Q: What does MACE-MPA-0 (machine-learned potential) give for silicon carbide in No. 156?
A: The energy relative to the P63mc structure is 0.96 meV/atom.